DFT results

## KEuBeF6 (P21/m)
DFT (r2SCAN) results
energy above hull: 0.0 meV/atom
cohesive energy: 5.01 eV/atom
density: 4.26 g/cm³

## rhombohedral Fe₃B₇O₁₃Cl
r2SCAN+U results
energy above hull: 0.0 meV/atom
density: 3.56 g/cm³
expt.: density 3.576 g/cm³ (trigonal boracite, 298 K, from X-ray cell, X-ray diffraction)

## C₄H₉FNO₃P (P2₁2₁2₁)
r2SCAN+rVV10 results
energy above hull: 175 meV/atom
cohesive energy: 4.39 eV/atom
density: 1.79 g/cm³

## Cs4SrCl6 (R-3c)
r2SCAN+rVV10 results
energy above hull: 15 meV/atom
cohesive energy: 3.67 eV/atom
density: 3.37 g/cm³